1. rhombohedral zinc indium sulfide, sheet, 1 layer: PET-MAD-S 1.6+D3(BJ) (machine-learned potential) energy of cleavage 0.57 J/m^2
2. Sn2S3Se (Pm), sheet, 1 layer: PET-OMat-S+D3(BJ) (machine-learned potential) energy of cleavage 0.32 J/m^2